Task: estimate the the RPA on a reaction (on r²SCAN's orbitals, with some energies from r²SCAN) result for TaNbO4 in P21 (reaction: anode_Li) (remark: from its rivals).
Answer: RPA-calculated mean Li half-cell voltage on discharge to 0.05 V 0.98 V